compound; symmetry; functional; result
HfZr3Sn2; P-4m2; DFT (r2SCAN); "nearest neighbours (Hf–Zr) 2.93 Å; nearest neighbours (Zr–Sn) 2.96 Å"
Y2Co; C2/m; DFT (r2SCAN); nearest neighbours (Y–Co) 2.81 Å